Computed values

According to r2SCAN on a learned potential's paths, vacancy-mediated Ag self-diffusion in Ag1 Cu2 P1 S4 [Pmn21] (ion charge: 1, path: the easiest that leads in all three directions) has an energy barrier to migration in three dimensions using only the diffusing ion's own sites of 1.45 eV.